## Li3VO4 (P2/c), -3% uniaxial strain along [010]
DFT (PBEsol) results
harmonic average of the effective mass of holes over crystal directions: 1.423 m_e
strain energy per atom: 4.718 meV atom⁻¹
tension-positive uniaxial stress: -5.768 GPa

## NaHCl2 (Pnnm)
TASK results
harmonic average of the effective mass of holes over crystal directions: 2.010 m_e

## BaCa4Te3Se2 (Cm), -1.2% biaxial strain in the (010) plane
DFT (r2SCAN) results
harmonic average of the effective mass of holes over crystal directions: 0.403 m_e
strain energy per atom: 2.384 meV atom⁻¹
average of the two in-plane principal stresses (tension taken as positive): -1.009 GPa

## BaSrInVO6 (F-43m)
AM05 results
remark: doubtful
harmonic average of the effective mass of holes over crystal directions: 1.237 m_e

## ordered AgGaTe₀.₅S₁.₅ (C2, no. 5)
DFT-LDA results
harmonic average of the effective mass of holes over crystal directions: 0.232 m_e

## Na₂LaScTe₄ (P2/m, no. 10)
mBEEF results
harmonic average of the effective mass of holes over crystal directions: 0.458 m_e

## ordered KTa₀.₅Nb₀.₅O₃ (R3m, no. 160), 2/2 superlattice
DFT (PBEsol) results
remark: doubtful
harmonic average of the effective mass of holes over crystal directions: 1.469 m_e

## Na₂InBiI₆ (R3, no. 146), under biaxial strain of -0.5% in the (0001) plane
DFT (r2SCAN) results
harmonic average of the effective mass of holes over crystal directions: 0.442 m_e

## ScInS2 (P63/mmc), -1% biaxial strain in the (10-10) plane
DFT-LDA results
harmonic average of the effective mass of holes over crystal directions: 0.274 m_e

## PbLaO2F (P21/m)
DFT (PBEsol) results
harmonic average of the effective mass of holes over crystal directions: 1.248 m_e
polycrystalline shear modulus in the Voigt-Reuss-Hill approximation: 20.72 GPa
polycrystalline Young's modulus (Hill): 53.21 GPa
Poisson's ratio (Hill): 0.284
polycrystalline longitudinal sound velocity: 3.181 km s⁻¹

## trirutile-type MgTa₂O₆, under biaxial strain of -4.5% in the (001) plane
DFT (r2SCAN) results
harmonic average of the effective mass of holes over crystal directions: 1.750 m_e
strain energy per atom: 54.66 meV atom⁻¹
average of the two in-plane principal stresses (tension taken as positive): -17.74 GPa

## CaMg₃H₄As₄ (P2, no. 3)
vdW-DF-cx results
harmonic average of the effective mass of holes over crystal directions: 0.284 m_e

## NaCl3 (R-3m), -1% uniaxial strain along [1-100]
hybrid DFT (HSE06) results
remark: doubtful
harmonic average of the effective mass of holes over crystal directions: 2.240 m_e

## TiSe2Br2 (C2/m)
vdW-DF-C09 results
harmonic average of the effective mass of holes over crystal directions: 1.468 m_e

## chalcopyrite ZnSiSb₂
DFT (PBEsol) results
harmonic average of the effective mass of holes over crystal directions: 0.085 m_e

## LiFeF₆ (P312, no. 149)
DFT (PBEsol) results
remark: doubtful
harmonic average of the effective mass of holes over crystal directions: 5.766 m_e

## C₆H₁₀Cl₄N₄Pt (P1̄, no. 2), P = 0.5 GPa
rVV10 results
remark: doubtful
harmonic average of the effective mass of holes over crystal directions: 4.444 m_e

## CaLaPTe (R3m, no. 160)
MVS results
harmonic average of the effective mass of holes over crystal directions: 0.454 m_e

## ordered Si₀.₅Ge₀.₅S₂ (I4̄, no. 82), -3% biaxial strain parallel to (100), zero out-of-plane strain
DFT (r2SCAN) results
remark: doubtful: two programs disagree under PBEsol
harmonic average of the effective mass of holes over crystal directions: 1.050 m_e

## ordered Ba₀.₂₅Sr₀.₇₅Se₀.₂₅Te₀.₇₅ (Amm2, no. 38)
DFT-LDA results
harmonic average of the effective mass of holes over crystal directions: 0.353 m_e

## alpha-LiIO₃, +1% uniaxial deformation along [0001]
DFT-LDA results
harmonic average of the effective mass of holes over crystal directions: 5.938 m_e
strain energy per atom: 0.235 meV atom⁻¹
tension-positive uniaxial stress: 0.642 GPa

## VIrNiSi3 (R3m)
r²SCAN+rVV10 results
remark: doubtful: the gap is so narrow that the bands may be inverted
harmonic average of the effective mass of holes over crystal directions: 2.631 m_e

## BeCd₂Zn₃Te₆ (P3m1, no. 156)
mTASK results
harmonic average of the effective mass of holes over crystal directions: 0.387 m_e

## BeCd₅Te₆ (P3m1, no. 156)
TASK results
harmonic average of the effective mass of holes over crystal directions: 0.357 m_e

## AuGaSe₂ (Pna2₁, no. 33)
DFT (r2SCAN) results
harmonic average of the effective mass of holes over crystal directions: 0.714 m_e

## ZnGa₂Se₄ (Fd3̄m, no. 227)
PBEsol+D3(BJ) results
harmonic average of the effective mass of holes over crystal directions: 0.560 m_e

## K2Na2PoSe (P4/nmm)
TASK results
remark: doubtful
harmonic average of the effective mass of holes over crystal directions: 0.971 m_e

## Ga₃BP₄ (Cm, no. 8)
GAM results
harmonic average of the effective mass of holes over crystal directions: 0.327 m_e
mixing energy relative to BP and GaP in the P63mc structure: 194.3 meV atom⁻¹

## CsIF₆ (R3̄m, no. 166)
MN12-L results
remark: doubtful
harmonic average of the effective mass of holes over crystal directions: 4.889 m_e

## AgAlSe2O8 (C2/m)
hybrid DFT (HSE06) results
remark: doubtful
harmonic average of the effective mass of holes over crystal directions: 4.829 m_e

## ordered CuCNSe₀.₅S₀.₅ (Pm, no. 6), 1/1 superlattice
revTPSS results
harmonic average of the effective mass of holes over crystal directions: 0.652 m_e

## InGa₃Al₃P₇ (R3m, no. 160)
r²SCAN-L results
harmonic average of the effective mass of holes over crystal directions: 0.391 m_e